Compound; Symmetry; Method; Result
NbWMo2; Fm-3m; DFT (LDA); "unit cell volume 248.2 Å³; number of atoms in the cell 16; volume per atom 15.51 Å³"
GaAl3N3As; P3m1; DFT (r2SCAN); unit cell volume (8 atoms) 105.3 Å³
TaSe2; P42/mnm; DFT (PBEsol); "unit cell volume 135.6 Å³; number of formula units Z 2"
K4As2O7; C2/c, #15; DFT (r2SCAN); "unit cell volume 953.7 Å³; number of atoms in the cell 52"
B-Nb2O5; C2/c, #15; optB88-vdW; "unit cell volume 343.5 Å³; number of atoms in the cell 28; volume per atom 12.27 Å³"
thenardite-type Cd2SiO4; -; r2SCANh; "unit cell volume 696.1 Å³; number of atoms in the cell 56; volume per atom 12.43 Å³"
Ca2YSe3; P-3m1, #164; DFT (r2SCAN); "unit cell volume 150.7 Å³; number of atoms in the cell 6"
CsAg5Te3; P42/mnm, #136; LAK; "unit cell volume 1097 Å³; number of formula units Z 4"
Lu3ZrAs4; Cmmm; rev-vdW-DF2; unit cell volume (Z = 2) 351.0 Å³
ordered Sn0.5Ge0.5O2; Cmmm, #65; SevenNet-0 (machine-learned potential); "unit cell volume 133.8 Å³; number of atoms in the cell 12"
NaCl-type GaTe; -; PET-OMat-S (machine-learned potential); unit cell volume (Z = 4) 207.8 Å³
1T-TaS2; -; r2SCAN+D3(BJ); unit cell volume (Z = 1) 57.96 Å³
MnRu3; Pmmn, #59; DFT (PBEsol); unit cell volume (8 atoms) 101.1 Å³
Y2Ag2Te; Amm2, #38; DFT (r2SCAN); "unit cell volume (Z = 2) 265.6 Å³; volume per atom 26.56 Å³"
Cu3SbTe4; I-42m; r2SCAN+rVV10; unit cell volume (Z = 2) 438.9 Å³
CaCu3Zn2; Cmmm; DFT (PBE); "unit cell volume 193.3 Å³; number of formula units Z 2; volume per atom 16.11 Å³"